DFT results

crystal; symmetry; theory; remark; result
scheelite-type lead tungstate; -; HSE06; -; "cell volume V 366.5 Å³; number of atoms in the cell 24"
orthorhombic La2CeIn2; Immm, no. 71; PET-OMat-S (machine-learned potential); doubtful: it relaxed to a cell whose proportions differ from the given one's by over 8%; cell volume V (Z = 2) 328.8 Å³
trigonal Pt2In3; P-3m1, no. 164; vdW-DF-cx; -; "cell volume V (Z = 1) 101.8 Å³; volume per atom 20.35 Å³"
orthorhombic Sn3Ge3Se3TeS2; Amm2, no. 38; PBEsol; -; cell volume V (Z = 2) 577.3 Å³
monoclinic Ga2TaO3; P21/c, no. 14; r²SCAN; -; "cell volume V 972.7 Å³; number of atoms in the cell 72"
cubic zinc selenide; -; PET-MAD-S 1.6 (machine-learned potential); -; "cell volume V 181.8 Å³; number of atoms in the cell 8"
orthorhombic ordered Cd0.5Mg0.5F2; Cmmm, no. 65; PET-OMat-S (machine-learned potential); -; "cell volume V 164.6 Å³; number of atoms in the cell 12; volume per atom 13.71 Å³"
hexagonal CsScTe2; P63/mmc, no. 194; PBEsol; -; cell volume V (Z = 2) 275.9 Å³
hexagonal chromium(II) sulfide; P63/mmc, no. 194; r2SCAN+rVV10; not the ground state; cell volume V (Z = 2) 66.00 Å³
tetragonal niobium phosphide; I41md, no. 109; PBEsol; -; cell volume V (8 atoms) 124.4 Å³
monoclinic magnesium orthotitanate; C2/m, no. 12; r²SCAN; -; "cell volume V 162.1 Å³; number of formula units Z 2; volume per atom 11.58 Å³"
triclinic MnAl30HfO48; P1, no. 1; r²SCAN; -; cell volume V (80 atoms) 680.8 Å³